compound; space group; theory; result
RbWCl6; C2/c; HSE06; largest magnitude of the magnetisation integrated over one W-centred atomic sphere 0.60 Bohr magnetons
Hf3Rh2Ga3; P-62m; r2SCAN; electronic density of states N(E_F) with SO coupling 0.45 per eV per atom